First-principles data

We ran r2SCAN on fluorite-type CoSi$_{2}$ (at 600 K) and found that its median free path (heat carriers) is 8.9 nm, its median speed (heat carriers) is 3.9 km/s and its median lifetime (heat carriers) is 2.1 ps.

When cubic TiCoBi (F$\bar{4}$3m, #216) (at 600 K) is calculated with r2SCAN, the median free path (heat carriers) is 39 nm, the median speed (heat carriers) is 2.2 km/s and the median lifetime (heat carriers) is 16 ps.

We ran r2SCAN on V5S6 (P-31c) (at 300 K) and found that its median free path (heat carriers) is 54 nm, its median speed (heat carriers) is 3.6 km/s and its median lifetime (heat carriers) is 14 ps.

When rhombohedral BiMg$_{2}$InO$_{6}$ (R3, #146) (at 300 K) is calculated with r2SCAN, the median free path (heat carriers) is 80 nm, the median speed (heat carriers) is 3.2 km/s and the median lifetime (heat carriers) is 23 ps.

We ran r2SCAN+U on orthoferrite TmFeO$_{3}$ (at 600 K) and found that its median free path (heat carriers) is 15 nm, its median speed (heat carriers) is 2.9 km/s and its median lifetime (heat carriers) is 5.6 ps.

We ran r2SCAN on Ca2SiB2O7 (P-421m) (at 600 K) and found that its median free path (heat carriers) is 19 nm, its median speed (heat carriers) is 4.9 km/s and its median lifetime (heat carriers) is 3.1 ps.

We ran r2SCAN+rVV10 on rhombohedral CaSn$_{2}$N$_{2}$ (R$\bar{3}$m, #166) (at 300 K) and found that its median free path (heat carriers) is 40 nm, its median speed (heat carriers) is 2.6 km/s and its median lifetime (heat carriers) is 12 ps.

When KGdW2O8 (C2/c) (at 600 K) is calculated with r2SCAN, the median free path (heat carriers) is 4.7 nm, the median speed (heat carriers) is 2.2 km/s and the median lifetime (heat carriers) is 2.3 ps.

We ran r2SCAN on CdBeSe2 (Cm) (at 300 K) and found that its median free path (heat carriers) is 120 nm, its median speed (heat carriers) is 2.1 km/s and its median lifetime (heat carriers) is 54 ps.

We ran r2SCAN+rVV10 on cubic Ag$_{3}$NbTe$_{4}$ (P$\bar{4}$3m, #215) (at 300 K) and found that its median free path (heat carriers) is 96 nm, its median speed (heat carriers) is 1.1 km/s and its median lifetime (heat carriers) is 72 ps.

We ran r2SCAN on orthorhombic Ho(TeO$_{3}$)Cl (Pnma, #62) (at 600 K) and found that its median free path (heat carriers) is 5.1 nm, its median speed (heat carriers) is 2.0 km/s and its median lifetime (heat carriers) is 2.2 ps.

When monoclinic Li$_{2}$MnO$_{3}$ (at 300 K) is calculated with r2SCAN+U, the median free path (heat carriers) is 28 nm, the median speed (heat carriers) is 5.1 km/s and the median lifetime (heat carriers) is 5.0 ps.